Computed values

According to DFT (r2SCAN), cubic LiCoBeSi [F-43m] has a total magnetic moment per atom of 0.00 μ_B/atom.
According to r2SCAN+U, tetragonal LiPuF4 [I41/a] has a V_zz(Li) of 0.067 ×10²¹ V/m², an electric field gradient asymmetry η at the lithium nucleus of 0.48, an abs(C_Q) for Li of 0.065 MHz, a frequency of the uppermost Li NQR line of 0.034 MHz, a V_zz(F) of -3.20 ×10²¹ V/m² and an electric field gradient asymmetry η at the fluorine nucleus of 0.24.
At the DFT (r2SCAN) level, TlHgInBr3Cl3 [P1] (remark: doubtful: two programs disagree under PBEsol) shows an isotropic aggregate V_P of 2.061 km/s.
At the DFT (r2SCAN) level, tetragonal Ca2Pt7AlSi3 [I-4m2] shows an imaginary part of the interband dielectric function at 3 eV of 11 and an imaginary part of the interband dielectric function at 5 eV of 6.9.
According to DFT (r2SCAN), hexagonal Pr2Cu2GeSn [P-6m2] has a formation energy per atom of -0.69 eV/atom.
At the DFT (r2SCAN) level, orthorhombic Mn3Ga2Al [Cmmm] shows a (ρλ)_max (worst transport axis) of 28.3 ×10⁻¹⁶ Ω m².
At the DFT (r2SCAN) level, rhombohedral Gd2AuAl6Si4 [R-3m] shows a real part of the dielectric constant at a wavelength of 633 nm of 7.9 and an optical dielectric constant (imaginary part, 633 nm) of 19.
At the DFT (r2SCAN) level, Li2TlBi3S6 [C2/m] shows an atomic volume of 24.3 Å^3/atom.